First-principles data

Ta2Se [P4/nmm], +1.6% uniaxial strain parallel to [100] | r2SCAN | mean density of states in a window of roughly ±0.2 eV centred on E_F 0.571 states/eV per atom
K2Cd(SeO3)2 [R-3m] | r2SCAN | dimensionless Fröhlich coupling strength for electrons 3.62 | E_b (electron polaron) 144 meV | m*_pol (electron) 1.7 m_e | valence-band Fröhlich constant 13.3 | average LO phonon energy 38 meV
IrPd3 [Pm-3m] | HSE12 | mean density of states in a window of roughly ±0.2 eV centred on E_F 0.578 states/eV per atom
Pnma SrZrO3(001) on Cmc21 Sr2Nb2O7(010) | r2SCAN+rVV10 | work of separation (WoS) 1.09 J m⁻² | shortest distance across the interface 2.42 Å | interface dipole barrier -0.0451 eV
CuGaI4 [I-4] | r2SCAN (remark: signs depend on the cell's orientation) | nonlinear optical coefficient d14 -20.0 pm/V | nonlinear optical coefficient d31 13.9 pm/V
Y(TeO3)F [P21/m] | r2SCAN | shortest Te–O bond length 1.84 Å | shortest Y–F bond length 2.20 Å
dysprosium diselenide [P4/nmm] | r2SCAN | heat of formation -1.8 eV per atom
La2ScSn [P4/mmm] | r2SCAN | computed band-gap energy (incl. SOC) 0.00 eV